DFT results

Boltzmann equation in the hybrid HSE06+D3 run on ScSbTe3 in R3m, temperature: 300 (remark: k-mesh untested) finished: average κ_L at room temperature (HSE06, BTE) = 3.58 W/(m·K), lattice thermal conductivity along the least conductive direction at room temperature (BTE, HSE06) = 2.18 W/(m·K), max/min LTC anisotropy at room temperature (DFT-HSE06 + BTE) = 1.96